Simulation summary

Compound & Symmetry & Case & Method & Result & expt. \\
\hline
InAu$_{2}$Ge & R$\bar{3}$m, no. 166 & - & r²SCAN & magnitude of the Ge quadrupole coupling constant 19.1 MHz; highest ν$_{NQR}$(Ge) 3.18 MHz & - \\
Ga$_{6}$PtCa & P4/mmm, no. 123 & - & r²SCAN & Fermi-level density of states g(E$_{F}$) in the presence of SOC 0.27 per eV per atom & - \\
hedyphane (Ca$_{2}$Pb$_{3}$As$_{3}$O$_{12}$Cl) & - & - & r²SCAN & E_above_hull 0.0 meV per atom; atomization energy per atom 4.62 eV/atom; volumetric mass density 5.95 g cm⁻³; DFT+SOC formation energy -1.870 eV/atom & density = 5.82 g/cm³ (hedyphane, single crystal, specific gravity, natural mineral) \\
B20 GaPd & - & negative charge carriers (e⁻) & HSE06+SOC & thermoelectric power (TEP) at 900 K with doping of 1e+18 per cubic centimetre 23 μV/K; thermoelectric power (TEP) at 900 K with doping of 1e+19 per cubic centimetre 23 μV/K; thermoelectric power (TEP) at 900 K with doping of 1e+20 per cubic centimetre 22 μV/K; thermoelectric power (TEP) at 900 K with doping of 1e+21 per cubic centimetre 21 μV/K & - \\
RbHS & Cmcm, no. 63 & at 4.5 gigapascals & PBEsol & cell volume per atom 19 Å3/atom & - \\
orthorhombic SnSrO$_{3}$ & Pnma, no. 62 & - & r2SCAN+SOC & SOC-induced valence-band spin splitting 0.00 meV; valence-band linear Rashba/Dresselhaus spin-splitting coefficient 0.00 eV Å; spin splitting Δ$_{CB}$ 0.00 meV; linear spin-splitting coefficient of the conduction band 0.00 eV Å & - \\
Zr$_{3}$TeCl$_{7}$ & P3m1, no. 156 & - & r2SCAN+rVV10 & ΔE$_{f}$ -2.0 eV/atom & - \\
GaPSe$_{4}$ & C222$_{1}$, no. 20 & - & r2SCAN+rVV10 & E_above_hull 51 meV per atom; atomization energy per atom 3.19 eV/atom; volumetric mass density 4.51 g cm⁻³ & - \\